BaSrZnS3 in Pnma, #62
functional: r2SCAN+rVV10
remark: without LO-TO splitting
top optical phonon: 335 cm⁻¹

Co3N in P6322
functional: DFT (r2SCAN)
field gradient Vzz (Co): -2.74 ×10²¹ V/m²
field gradient's asymmetry (Co): 0.09
quadrupole coupling size (Co): 27.9 MHz
highest NQR line (Co): 5.97 MHz
field gradient Vzz (N): -0.42 ×10²¹ V/m²
field gradient's asymmetry (N): 0.00

palladium phosphide sulfide in Pbcn, #60
functional: r2SCAN+rVV10
bulk over shear modulus: 2.18
longitudinal sound speed: 4.70 km/s
transverse sound speed: 2.51 km/s
mean sound speed: 2.80 km/s
Debye temperature: 318 K
minimum lattice thermal conductivity: 0.78 W/(m K)

Ba2Ag2CoO2Se2 in I4/mmm, #139
functional: PET-OMat-S (machine-learned potential)
lowest optical phonon at the zone centre (negative if imaginary): 46.11 cm⁻¹

MnV2ZrO6 in R3, #146
functional: DFT (r2SCAN)
largest spin moment on one atom: 4.258 μB

ZnAlAsSe in R3m, -1.5% biaxial strain in the (0001) plane, other dimensions held
functional: DFT (r2SCAN)
energy relative to the unstrained cell: 5.882 meV/atom
mean in-plane stress, positive in tension: -2.784 GPa

La4SnGeN in Cmcm
functional: DFT (r2SCAN)
field gradient Vzz (N): 3.17 ×10²¹ V/m²
field gradient's asymmetry (N): 0.00
quadrupole coupling size (N): 1.57 MHz
highest NQR line (N): 1.18 MHz

CdHg2ZnTe4 in P-4m2, #115
functional: PET-OMat-S (machine-learned potential)
bulk modulus: 35 GPa

I-42d AgGaSe2(110) on I-42d MgGeP2(110)
functional: r2SCAN+rVV10
work of separation: 1.40 J/m²
shortest distance across: 2.31 Å
interface dipole: 0.226 eV

Fe4Co in C2/m, #12
functional: DFT (PBEsol)
net moment: 2.3 μB per atom

ScNiP2 in P4/nmm
functional: DFT (r2SCAN)
mean Bader charge (Sc): 1.63 e
mean Bader charge (Ni): 0.03 e
mean Bader charge (P): -0.83 e

Cu2MgO4 in I4_1/amd, #141
functional: DFT (r2SCAN)
vibrational free energy (50 K): 73 meV/atom
vibrational free energy (100 K): 71 meV/atom
vibrational free energy (200 K): 63 meV/atom
vibrational free energy (298 K): 48 meV/atom
vibrational free energy (600 K): -32 meV/atom
vibrational free energy (1000 K): -192 meV/atom

YNiGe in Pnma, #62
functional: DFT (r2SCAN)
states at the Fermi level per eV per atom of its element (Y 4d): 0.49
states at the Fermi level per eV per atom of its element (Ni 3d): 0.61
states at the Fermi level per eV per atom of its element (Ge 4s): 0.019
states at the Fermi level per eV per atom of its element (Ge 4p): 0.41

La2Mg4PdPt in Amm2, #38
functional: DFT (r2SCAN)
electrons per atom (filled shells, La 5d): 2.6
band centre from the Fermi level (filled shells, La 5d): -1.92 eV
electrons per atom (filled shells, La 4f): 0.2
band centre from the Fermi level (filled shells, La 4f): -1.63 eV
electrons per atom (filled shells, Pd 4d): 9.5
band centre from the Fermi level (filled shells, Pd 4d): -3.37 eV

Ca4Al6O12S in I-43m, #217, for T = 300 K
functional: DFT (r2SCAN)
isotopically pure lattice thermal conductivity: 4.8 W/(m K)
isochoric heat capacity: 1.83 MJ/(m³ K)
heat capacity weighted anharmonic linewidth percent of frequency: 1.9
cubic forces at classical thermal displacements percent of harmonic: 15

Ag2PuO4 in Cmmm, #65
functional: r2SCAN+U
site moments (Pu): 1.67 μB